Simulation summary

r²SCAN+rVV10 with HSE06 band edges predicts that BaPdS2(010) [Cmcm] on BaSiO3(001) [P2_12_12_1] has a band offset VBM(BaPdS2) − VBM(BaSiO3) of 2.42 eV and a band offset CBM(BaPdS2) − CBM(BaSiO3) of -2.84 eV.
r²SCAN+rVV10 with HSE06 band edges gives Ge(110) [Fd-3m] on BaHfN2(001) [P4/nmm], lattice match 2 a band offset VBM(Ge) − VBM(BaHfN2) of 0.456 eV and a band offset CBM(Ge) − CBM(BaHfN2) of -1.02 eV.
r²SCAN+rVV10 with HSE06 band edges predicts that Fm-3m Rb2TeCl6(111) on P-3m1 Tm2O2S(0001) (remark: 4f levels left out) has a band offset VBM(Rb2TeCl6) − VBM(Tm2O2S) of -1.46 eV and a band offset CBM(Rb2TeCl6) − CBM(Tm2O2S) of -2.51 eV.
r²SCAN+rVV10 with HSE06 band edges predicts that Cs2ZrCl6(111) [Fm-3m] on RbPrSe2(0001) [R-3m] (remark: 4f levels left out) has a band offset VBM(Cs2ZrCl6) − VBM(RbPrSe2) of -3.88 eV and a band offset CBM(Cs2ZrCl6) − CBM(RbPrSe2) of -1.47 eV.
r²SCAN+rVV10 with HSE06 band edges gives SrTiO3(110) [Pm-3m] on ZnS(110) [F-43m] a band offset VBM(SrTiO3) − VBM(ZnS) of -1.91 eV and a band offset CBM(SrTiO3) − CBM(ZnS) of -1.97 eV.
r²SCAN+rVV10 with HSE06 band edges gives TiO2(100) [P4_2/mnm] on KH(100) [Fm-3m] a band offset VBM(TiO2) − VBM(KH) of -2.48 eV and a band offset CBM(TiO2) − CBM(KH) of -3.61 eV.
r²SCAN+rVV10 with HSE06 band edges gives F-43m AlAs(110) on P63mc GaN(11-20) a band offset VBM(AlAs) − VBM(GaN) of 1.11 eV and a band offset CBM(AlAs) − CBM(GaN) of -0.11 eV.
r²SCAN+rVV10 with HSE06 band edges predicts that LiAlSi(110) [F-43m] on CuGaSe2(101) [I-42d] has a band offset VBM(LiAlSi) − VBM(CuGaSe2) of 1.00 eV and a band offset CBM(LiAlSi) − CBM(CuGaSe2) of 0.103 eV.
r²SCAN+rVV10 with HSE06 band edges predicts that AlP(110) [F-43m] on HfO2(010) [Pbca] has a band offset VBM(AlP) − VBM(HfO2) of 3.33 eV and a band offset CBM(AlP) − CBM(HfO2) of -0.41 eV.
r²SCAN+rVV10 with HSE06 band edges gives Cmcm Sr2Ta2O7(010) on I4/mmm Ba2SnO4(001) a band offset VBM(Sr2Ta2O7) − VBM(Ba2SnO4) of -1.69 eV and a band offset CBM(Sr2Ta2O7) − CBM(Ba2SnO4) of -1.75 eV.
r²SCAN+rVV10 with dielectric-dependent hybrid r²SCAN band edges gives CuAlTe2(001) [I-42d] on AlInAs2(001) [P-4m2] [zincblende (100)], lattice match 4 (remark: not checked against measurements) a band offset VBM(CuAlTe2) − VBM(AlInAs2) of 0.57 eV and a band offset CBM(CuAlTe2) − CBM(AlInAs2) of 1.21 eV.
r²SCAN+rVV10 with HSE06 band edges gives Pr2O3(110) [Ia-3] on BaTiO3(110) [P4mm] (remark: 4f levels left out) a band offset VBM(Pr2O3) − VBM(BaTiO3) of -0.182 eV and a band offset CBM(Pr2O3) − CBM(BaTiO3) of 1.58 eV.
r²SCAN+rVV10 with HSE06 band edges gives BaHCl(001) [P4/nmm] on GaAs(110) [F-43m] a band offset VBM(BaHCl) − VBM(GaAs) of -1.34 eV and a band offset CBM(BaHCl) − CBM(GaAs) of 1.79 eV.
r²SCAN+rVV10 with HSE06 band edges predicts that SrTiN2(001) [P4/nmm] on SrSnO3(010) [Pnma] has a band offset VBM(SrTiN2) − VBM(SrSnO3) of 1.82 eV and a band offset CBM(SrTiN2) − CBM(SrSnO3) of 0.17 eV.
r²SCAN+rVV10 with HSE06 band edges gives P63mc CdBr2(0001) [4H polytype] on P42/mnm MgF2(101) a band offset VBM(CdBr2) − VBM(MgF2) of 2.43 eV and a band offset CBM(CdBr2) − CBM(MgF2) of -3.32 eV.
r²SCAN+rVV10 with HSE06 band edges gives Sb2S3(100) [Pnma] on ZrCoBi(110) [F-43m] a band offset VBM(Sb2S3) − VBM(ZrCoBi) of -0.51 eV and a band offset CBM(Sb2S3) − CBM(ZrCoBi) of -0.02 eV.